Computed values

We ran r²SCAN on Na₂Te₂O₅ (sodium ditellurite) (No. 15) and found that its frequency of the strongest IR mode is 261 cm^-1, its integrated molar absorption coefficient of the strongest IR band is 1049 km/mol, its sum of infrared (IR) band intensities is 5185 km/mol and its highest polar longitudinal optical phonon frequency is 801 cm^-1.

When Ba₃In₂As₄ (barium indium arsenide) (No. 15) (temperature: 600 K) is calculated with r2SCAN+rVV10, the heat-carrier mean free path (median) is 14 nm, the median group velocity of heat-carrying phonons is 1.8 km s⁻¹ and the median lifetime of heat-carrying phonons is 6.9 ps.

When Ge1 Sc2 Te4 (No. 82) is calculated with PBEsol, the m_h* (harmonic average over directions) is 0.698 m_e.

We ran PBEsol on epsilon-Fe2N-type tungsten semicarbide ((112̄0) plane strained biaxially by -2%) and found that its V/N is 12.1 A^3/atom.

When glassy Hf₀.₃₁Y₀.₂₉Zr₀.₂₆Al₀.₁₄O₁.₇₈₅ is calculated with r2SCAN+rVV10 (remark: a learned potential made the glass), the density is 6.410 g/cm^3, the Young's modulus of elasticity is 125.394 GPa, the average cation CN is 6.120, the mean bond distance is 2.142 Å and the ΔE_form is -3.688 eV atom⁻¹.

We ran LDA on Mo₂RhCo intermetallic (No. 123) and found that its c33 is 505.4 GPa, its c44 is 198.9 GPa, its isotropic Poisson ratio (VRH) is 0.293, its polycrystalline longitudinal sound velocity is 6.821 km s⁻¹, its transverse sound velocity v_t of the polycrystalline aggregate is 3.693 km s⁻¹ and its Debye temperature from elastic constants is 519.7 K.

When Ag₃VS₄ (silver vanadium sulfide) (No. 215) is calculated with HSE06, the calculated E_g (direct) is 1.97 eV.

We ran r²SCAN on V₂Zn intermetallic (No. 11) and found that its mean-field critical temperature is 462 K and its magnon energy bandwidth is 275 meV.

When Na₂ZnSnS₄ (sodium zinc tin sulfide) (No. 7) is calculated with r²SCAN, the shear modulus μ is 12 GPa and the Young's modulus of elasticity is 31 GPa.

When As1 Ga3 In1 N3 (No. 156) is calculated with r2SCAN+SOC, the enthalpy of formation is -0.35 eV atom⁻¹.

When the cubic TmAu(110)/rhombohedral BaTiO₃(112̄0) interface is calculated with r2SCAN+rVV10, the shortest interfacial contact distance is 2.06 Å and the interface dipole is 0.112 eV.

When the rhombohedral SrCN₂(011̄2)/trigonal BaMg₂P₂(0001) interface is calculated with r2SCAN+rVV10, the work of separation is 0.93 J/m^2, the shortest interfacial contact distance is 2.12 Å and the interface dipole is -1.33 eV.